{"formula": "zinc-blende BP", "sg": "F-43m, cubic", "xc": "DFT-r2SCAN", "cell volume (8 atoms) [Å³]": 93.09}
{"formula": "BiInH6 (bismuth indium hydride)", "sg": "I4/mmm, tetragonal", "xc": "MACE-MPA-0 (machine-learned potential)", "unit cell volume (16 atoms) [Å³]": 261.8}
{"formula": "Ba2FeScO5 (barium iron scandium oxide)", "sg": "Cmc2_1, orthorhombic", "xc": "r2SCAN+U", "cell volume [Å³]": 562.0, "number of atoms in the cell": 36}
{"formula": "HfMoTi2N4 (hafnium molybdenum titanium nitride)", "sg": "Pmm2, orthorhombic", "xc": "OFR2", "volume of the conventional unit cell [Å³]": 80.34, "number of formula units Z": 1}